Computed values

r²SCAN gives YPdBi (P63mc, no. 186) an imaginary dielectric function ε2 (interband only) at 3 eV of 15 and an imaginary dielectric function ε2 (interband only) at 5 eV of 8.8.
HSE06 gives Ga2Al3P2Sb3 (R3m, no. 160) (at 6 GPa) an a-axis length of 4.042 angstrom, a cell length c of 49.92 angstrom, a crystallographic density Dx of 4.567 g/cm^3, a mean nearest-neighbor separation of 2.427 angstrom, a shortest bond length from P to its first coordination sphere of 2.323 angstrom and a maximum first-shell bond length around phosphorus of 2.416 angstrom.
HSE06 gives double perovskite Ca2ScSbO6 an electronic dielectric constant of 3.68, an optical refractive index of 1.92, a birefringence of 0.010, a R (below Eg) of 0.099 and an electronic polarisability of 13.7 Å³ per formula unit.
TASK predicts that Si2C3 (C2/m, no. 12) (-1% uniaxial strain along [100]) has a calculated band gap of 1.22 eV.
BEEF-vdW gives Sn2Se3S (Fmm2, no. 42) (remark: without LO-TO splitting) a top zone-centre optical mode of 341 cm⁻¹.
r2SCAN shifted to the HSE06 gap gives Ba2LaNbO6 (P21/c, no. 14) a direct-transition absorption onset at α = 1 × 10⁴ cm⁻¹ of 4.87 eV, a calculated excess of the optical onset over the energy gap of 0.29 eV, a direct-transition absorption onset at α = 10 × 10⁴ cm⁻¹ of 5.41 eV, an optical absorption coefficient for vertical transitions at a wavelength of 589 nm of 0.00 per μm and a photovoltaic efficiency limit of a 0.5 μm film from direct optical transitions of 0.0 %.
r2SCAN+rVV10 with HSE06 band edges gives the tetragonal GeO2(100)/BeSe(110) interface a valence band discontinuity ΔEv (positive if higher in the film) of -2.96 eV and a conduction band discontinuity ΔEc (positive if higher in the film) of -2.55 eV.
r²SCAN predicts that RhCu2 (Cm, no. 8) has a N(EF) of 0.53 per eV per atom.